r2SCAN with HSE06 band edges run on cubic TiSrO3, Ni_Sr (remark: The perfect crystal gains by a distortion that a defect or a carrier set off in another calculation, so it is probably unstable at 0 K, and these numbers are for the undistorted form) finished: no. of unpaired e⁻ (charge +2) = 0.00, no. of unpaired e⁻ (charge +1) = 1, no. of unpaired e⁻ (charge -1) = 1
r2SCAN run on CaMg8Zn4 [I4/mmm] finished: real part ε1 of the complex permittivity for 633 nm light = -25, imaginary part of the relative permittivity at 633 nm = 21
r2SCAN+rVV10 with HSE06 band edges run on monolayer PtSe2/Au(100) interface (remark: this method failed a lab check: a barrier's change between two contacts, against spectra) finished: n-type Schottky barrier = 0.89 eV, p-type Schottky barrier = 0.851 eV
rVV10 run on trigonal BeS [P-3m1, trigonal], -3% biaxial strain in (0001), no Poisson relaxation (remark: without LO-TO splitting) finished: highest-frequency Γ mode without LO–TO splitting = 635 cm^-1
r2SCAN+rVV10 run on monoclinic Al2Si2O9H4 [Cc, monoclinic] finished: enthalpy of formation = -2.46 eV/atom [expt.: formation enthalpy = -4118.8 kJ/mol, or -2.5111 eV/atom (dickite, 298.15 K)]
r2SCAN run on rhombohedral Pu3BaRb2O12 [R-3m, rhombohedral] finished: separation of the two highest valence bands in the VBM spin channel = 0.37 eV
r2SCAN + spin-orbit coupling run on orthorhombic Ta2MgN4 [Cmcm, orthorhombic] (remark: The undoped crystal's own electrons and holes change the coefficient by 10 μV/K or more up to 10¹⁸ per cm³ at 900 K, and the second set's often at heavier doping and lower temperature too. Those values hang on the gap, and on giving electrons and holes the same relaxation time. r2SCAN usually makes a gap too narrow. HSE06 gives these bands a gap of 1.29 eV) finished: electrical conductivity per relaxation time σ/τ of the undoped material at 600 K = 0.0021 ×10¹⁸ per Ω m s, electrical conductivity per relaxation time σ/τ of the undoped material at 900 K = 0.048 ×10¹⁸ per Ω m s
r2SCAN run on monoclinic Al3Ir2Ca2 [C2/m, monoclinic] finished: reflectance at 450 nm = 43 %, reflectance at 550 nm = 47 %, reflectance at 633 nm = 51 %, reflectance at 650 nm = 53 %
r2SCAN+rVV10 run on tetragonal CaSr4S5 [I4/mmm, tetragonal] finished: ΔE_hull = 15 meV/atom, cohesive energy (E_coh) = 5.01 eV/atom, ρ = 3.46 g/cm^3
AM05 run on tetragonal GaYO2Se [P4mm, tetragonal] (remark: doubtful) finished: ε∞ (isotropic average) = 5.646, orientationally averaged refractive index in the long-wavelength limit = 2.376
r2SCAN run on Yb6IrO12 [R-3] finished: hole effective mass in the ab plane = 6.7 m_e, m*h,∥c = 2.1 m_e
LDA run on rhombohedral MoNiF6 [R-3, rhombohedral] finished: largest atomic spin magnetic moment = 0.000 μB
r2SCAN + spin-orbit coupling run on orthorhombic Al4CoPr [Pmma, orthorhombic], n-type carriers (remark: The undoped crystal's own electrons and holes change the coefficient by 10 μV/K or more up to 10²¹ per cm³ at 300 K, up to 10²¹ at 600 K and up to 10²¹ at 900 K, and the second set's often at heavier doping and lower temperature too. Those values hang on the overlap, and on giving electrons and holes the same relaxation time. In the DFT code and without spin-orbit coupling, HSE06 gives these bands no gap) finished: Seebeck coefficient α for a doping density of 1e+18/cm³ at room temperature = -8 uV/K, Seebeck coefficient α for a doping density of 1e+19/cm³ at room temperature = -8 uV/K, Seebeck coefficient α for a doping density of 1e+20/cm³ at room temperature = -10 uV/K, Seebeck coefficient α for a doping density of 1e+21/cm³ at room temperature = -19 uV/K
r2SCAN run on orthorhombic NbTa [Cmmm, orthorhombic] finished: C11 = 265 GPa, C12 = 151 GPa, C13 = 153 GPa, C22 = 254 GPa, C23 = 161 GPa, C33 = 252 GPa
r2SCAN run on DyAl [Pbcm] finished: phonon energy at which the cumulative resistivity at 77 K reaches 50% of its total = 10 meV
r2SCAN run on K2CrPu3O12 [C2/m] finished: effective density of states at the valence band edge at room temperature = 1.4e+20 cm^-3, separation of the two highest valence bands in the VBM spin channel = 0.03 eV, magnitude of the VBM offset between spin channels = 0.87 eV